Crystal; Space group; Case; Theory; Remark; Result
As2SeS2; R-3m; conduction electrons; r2SCAN with spin–orbit coupling; The undoped crystal's own electrons and holes change the coefficient by 10 μV/K or more up to 10¹⁹ per cm³ at 900 K, and the second set's often at heavier doping and lower temperature too. Those values hang on the gap, and on giving electrons and holes the same relaxation time. r2SCAN usually makes a gap too narrow. HSE06 gives these bands a gap of 1.16 eV; maximum PF/τ at 300 K with a Seebeck coefficient of at least 100 μV/K in magnitude 10 ×10¹⁰ W/(m K² s)
AlAu4ScMg2; R-3m; neutral Al-site vacancy, 32-atom simulation cell, with respect to the elemental phases; MACE-MPA-0 (machine-learned potential); -; energy of formation 1.14 eV
Na2ZnCl4; Pnma; -; r2SCAN meta-GGA; -; "energy above hull (E_hull) 0.0 meV per atom; cohesive energy per atom 3.07 eV/atom; mass density 2.40 g/cm3"
UK2Br4F2; C2/m; -; r2SCAN+U; -; "size of the spin moment per uranium atom with spin-orbit interaction included 1.50 μ_B; net spin moment μS from a spin-orbit calculation 1.90 μB per formula unit"
KCs2Br3; P-3m1; -; r2SCAN+rVV10; -; "principal EFG component Vzz at the Cs site -3.20 ×10²¹ V/m²; quadrupole asymmetry parameter for cesium 0.00; modulus of the cesium nuclear quadrupole coupling e²Qq/h 0.266 MHz; highest Cs NQR frequency 0.057 MHz; principal EFG component Vzz at the K site 0.79 ×10²¹ V/m²; quadrupole asymmetry parameter for potassium 0.00"
AgIrMg2; Fm-3m; -; r2SCAN, intrinsic part, bands filled at 300 K; -; "r2SCAN spin Hall conductivity with spin polarization parallel to the spin current 0 ħ/e S/cm; spin Hall conductivity σSH from the r2SCAN meta-GGA 998 ħ/e S/cm"
full-Heusler TiRu2Ge; -; -; r2SCAN+rVV10; -; formation energy -0.78 eV/atom
barium metaniobate; C2/m; -; AM05; doubtful; harmonic mean of the directional hole effective masses 1.357 m0
Ba4BiSbO; I4mm; -; r2SCAN+rVV10; -; "electron density-of-states effective mass 0.29 m0; effective DOS Nc (T = 300 K) 4e+18 cm⁻³; CB1–CB2 separation 0.29 eV; effective mass (holes) 0.34 m0; m*_DOS,h 0.85 m0; effective density of states for holes at T = 300 K 2e+19 cm⁻³"
Cu(111) deposited on Cs2PtC2(10-10), fit 2; -; -; r2SCAN+rVV10 with HSE06 band edges; this method failed a lab check: a barrier's change between two metals on one substrate; "Schottky barrier height for electrons 1.48 eV; Schottky barrier height for holes 0.0326 eV"
NbTa4Ti; P-3m1; -; r2SCAN meta-GGA; -; "ρλ figure of merit along the worst transport axis 6.90 ×10⁻¹⁶ Ω m²; spin polarization of the current 16 %"
Ag4Mg3La; R-3m; -; r2SCAN meta-GGA; -; "Re εr at 633 nm wavelength -11; ε″(633 nm) 14"
R-3m RbHoO2(10-14) on C2/c Nb2O5(111); -; -; r2SCAN+rVV10; -; "work of separation per unit area 1.35 J/m²; shortest nearest-neighbor distance across the interface 1.87 Å; dipole potential step across the interface -1.85 eV"
TiRh; P4/mmm; -; r2SCAN+rVV10; -; "near-Fermi-level density of states (DOS, window half-width ≈ 0.2 eV) 1.148 states/eV per atom; mean Fermi speed 3.731 10⁵ m/s"
wurtz-stannite CdLi2SiS4; -; In at the Cd position; DD-RSH-CAM; -; "(+/0) CTL above the VBM 3.50 eV; (+/0) CTL below the CBM 1.27 eV; (0/-) CTL above the VBM 3.52 eV; (0/-) CTL below the CBM 1.25 eV"
Ba2Co(BO3)2; C2/m; -; r2SCAN+U; without LO-TO splitting; highest optical phonon frequency at Γ 1219 1/cm